r²SCAN predicts that LuBiAl2O6 (P4/mmm) has a unit cell volume (10 atoms) of 101.9 Å³.

r²SCAN predicts that La5AuIn2 (Pbam) has a unit cell volume (16 atoms) of 513.4 Å³.